Sc2RuPt in No. 225 by r²SCAN => unit cell volume 269.4 Å³, number of formula units Z 4
Ag2SnWO6 in No. 146 by CHGNet 0.3.0+D3(BJ) (machine-learned potential) => cell volume (hexagonal axes, 30 atoms) 411.9 Å³, volume per atom 13.73 Å³
La2AlSi in No. 26 by r²SCAN+rVV10+SOC => unit cell volume (8 atoms) 218.2 Å³, volume per atom 27.28 Å³
CsCl-type RbF by GGA-PBE => volume of the conventional unit cell (2 atoms) 41.21 Å³
EuPd2Pt3 in P6/mmm by r²SCAN => volume of the unit cell (6 atoms) 109.6 Å³
Cd2SeTe in No. 122 by HSE => cell volume 512.2 Å³, number of formula units Z 4
melilite-type Ca2BeSi2O7 by r²SCAN => unit cell volume 273.8 Å³, number of formula units Z 2, volume per atom 11.41 Å³
Sb4Se4I3Cl in No. 8 by r²SCAN+D3(BJ) => unit-cell volume (24 atoms) 769.8 Å³, volume per atom 32.07 Å³
KH5 in No. 44 by r²SCAN => unit cell volume 141.2 Å³, number of formula units Z 2
Mg2Ge2O4(O2) in No. 51 by r²SCAN => volume of the unit cell (20 atoms) 275.4 Å³, volume per atom 13.77 Å³
Mg5SnS4Te2 in P3m1 by GGA-PBEsol => unit cell volume 329.7 Å³, number of formula units Z 1, volume per atom 27.47 Å³
Sc5In4Tl in No. 123 by r²SCAN => unit cell volume 224.9 Å³, number of atoms in the cell 10, volume per atom 22.49 Å³
ZnReF6 in No. 148 by r²SCAN => volume of the conventional unit cell (hexagonal axes) 311.0 Å³, number of formula units Z 3, volume per atom 12.96 Å³
B2 NaCl in Pm-3m by GGA-PBE => volume of the unit cell (2 atoms) 43.14 Å³
NbZn in No. 129 by HSE03 => cell volume V (Z = 2) 67.87 Å³, volume per atom 16.97 Å³
Pb2SSe in No. 156 by GGA-PBEsol => cell volume V 133.0 Å³, number of atoms in the cell 4
In2Ge2ScGaTe6 in C2 by r²SCAN => cell volume 690.6 Å³, number of atoms in the cell 24
ZrSe2 in No. 29 by GFN1-xTB (tight binding) => volume of the unit cell (12 atoms) 275.0 Å³, volume per atom 22.92 Å³
CsCrP2S7 in C2 by r²SCAN => cell volume V 575.0 Å³, number of formula units Z 2
NbTaC2 in No. 166 by SevenNet-0 (machine-learned potential) => volume of the conventional unit cell (hexagonal axes) 272.5 Å³, number of atoms in the cell 24
Cs3Pt2Ge2Cl in No. 63 by r²SCAN+rVV10 => unit cell volume (32 atoms) 1122 Å³
ZrS2 in No. 166 by rVV10 => volume of the conventional unit cell (hexagonal axes, 9 atoms) 212.6 Å³
Sr2ZrNbO6 in No. 123 by r²SCAN => unit cell volume 137.4 Å³, number of formula units Z 1
ScNb2O6 in No. 14 by GGA-PBEsol => cell volume V 211.1 Å³, number of formula units Z 2